compound & space group & theory & result \\
\hline
hexagonal MoN$_2$ & P-6m2 & r²SCAN & unit cell volume 28.35 Å³; number of formula units Z 1 \\
SnSi7 & Pmm2 & GFN1-xTB (tight binding) & cell volume V (8 atoms) 183.6 Å³ \\
K3Nb2AsSe11 & Cc & r2SCANh & volume of the conventional unit cell 1963 Å³; number of formula units Z 4 \\
orthorhombic Sn$_3$Te$_2$Se & Pnma & r²SCAN & volume of the conventional unit cell 767.8 Å³; number of atoms in the cell 24 \\
rhombohedral Cu$_2$Si & R-3m & GGA-PBEsol & unit cell volume (hexagonal axes) 229.5 Å³; number of formula units Z 6 \\
monoclinic MnNiP$_2$S$_6$ & C2 & rev-vdW-DF2 & unit cell volume (20 atoms) 382.3 Å³; volume per atom 19.11 Å³ \\
monoclinic Ni$_3$In$_2$Bi$_5$ & P2/m & r2SCAN+rVV10 & volume of the conventional unit cell 2013 Å³; number of atoms in the cell 80 \\
SrLa2Pt & R3m & r²SCAN & volume of the unit cell (hexagonal axes) 487.4 Å³; number of formula units Z 3 \\
orthorhombic MgSc$_2$In & Cmcm & HSE & unit cell volume (16 atoms) 358.8 Å³ \\
orthorhombic Ti$_4$CdAg & Pmmn & GGA-PBEsol & unit-cell volume 205.0 Å³; number of atoms in the cell 12 \\
tetragonal RbCuCrTe$_2$ & I-4m2 & r²SCAN & volume of the conventional unit cell (Z = 2) 286.8 Å³ \\
orthorhombic Al$_2$InGaTe$_4$ & I222 & r²SCAN & unit cell volume 478.4 Å³; number of formula units Z 2 \\
hexagonal NaSnSb & P6$_3$mc & r²SCAN & unit cell volume 191.0 Å³; number of atoms in the cell 6 \\
tetragonal YPt$_5$Al$_2$ & I4/mmm & r²SCAN & cell volume (16 atoms) 252.6 Å³ \\
orthorhombic K$_2$SnS$_3$ & Pnma & r²SCAN & cell volume V 693.8 Å³; number of atoms in the cell 24 \\
orthorhombic Mn$_3$N & Cmcm & r²SCAN & volume of the conventional unit cell (16 atoms) 191.8 Å³ \\
Ge2SSe & P21/m & rVV10 & cell volume 190.6 Å³; number of atoms in the cell 8 \\
tetragonal Cr$_4$Al$_3$ & I4/mmm & r²SCAN & volume of the conventional unit cell 189.1 Å³; number of formula units Z 2; volume per atom 13.51 Å³ \\
rhombohedral PrSmAl$_2$O$_6$ & R32 & r²SCAN & volume of the unit cell (hexagonal axes, 30 atoms) 317.4 Å³ \\
orthorhombic TmCrSb$_2$Bi & Pbcm & GGA-PBE & cell volume V 489.6 Å³; number of atoms in the cell 20 \\
cubic Rb$_2$NaCaF$_6$ & Fm-3m & SCAN+rVV10 & volume of the conventional unit cell 672.5 Å³; number of formula units Z 4 \\
trigonal HfSnCl$_6$ & P-31c & r2SCAN+rVV10 & cell volume V 433.4 Å³; number of formula units Z 2; volume per atom 27.09 Å³ \\
Si-II & - & GGA-PBEsol & unit cell volume 60.13 Å³; number of atoms in the cell 4 \\
GeTiO3 & Pm-3m & SevenNet-0 (machine-learned potential) & unit cell volume 58.35 Å³; number of atoms in the cell 5 \\